Calculated properties

Within DFT-PBEsol, Zr2Sn (P63/mmc) is found to have an enthalpy of formation of -0.56 eV per atom. Within TM, rhombohedral ordered ZnS₀.₂₅Se₀.₅Te₀.₂₅ (R3m) (remark: doubtful: it includes the strain energy of another functional's geometry) is found to have an enthalpy of formation of -0.36 eV per atom. Within DFT-r2SCAN, LiBe2GaTe4 (I-42m) is found to have an enthalpy of formation of -0.57 eV per atom. Within BEEF-vdW, orthorhombic Ti₃AgNiRh (Amm2) is found to have an enthalpy of formation of -0.26 eV per atom. monoclinic AuAg₂Cs₃Cl₆ (C2/m) was studied in rev-vdW-DF2, where its enthalpy of formation equals -1.25 eV per atom. Within WC, tetragonal In₂Sr₃O₆ (I4/mmm) (remark: doubtful: it includes the strain energy of another functional's geometry) is found to have an enthalpy of formation of -2.34 eV per atom. Within r2SCAN+rVV10, Tl2Ce2MnS6 (C2/m) is found to have an enthalpy of formation of -1.38 eV per atom. A configurationally random alloy of HfSSe (P3̄m1) was studied in r2SCAN+rVV10, where its enthalpy of formation equals -1.67 eV per atom. Within DFT-r2SCAN, tetragonal CuRu₂Nb (P4/mmm) is found to have an enthalpy of formation of -0.11 eV per atom. Ag4TeSe (P4mm) was studied in rVV10, where its enthalpy of formation equals 0.00 eV per atom. Within r2SCAN+rVV10, monoclinic CdCu₂Cs₂Br₆ (C2/m) is found to have an enthalpy of formation of -1.15 eV per atom. Within DFT-r2SCAN, monoclinic Pd₂Ca₂Sr (C2/c) is found to have an enthalpy of formation of -0.52 eV per atom. rhombohedral ordered Mg₀.₄Cd₀.₄Zn₀.₂Te (R3m) was studied in PET-OMAD-S (machine-learned potential), where its enthalpy of formation equals -0.55 eV per atom. orthorhombic PtBa₂S₃ (Immm) was studied in r2SCAN+rVV10, where its enthalpy of formation equals -1.72 eV per atom. Within r2SCAN+rVV10, KAl2(PO4)2(OH)·4H2O (Pba2) is found to have an enthalpy of formation of -2.00 eV per atom. Within DFT-r2SCAN, Heusler SnVNi₂ (Fm3̄m) is found to have an enthalpy of formation of -0.13 eV per atom.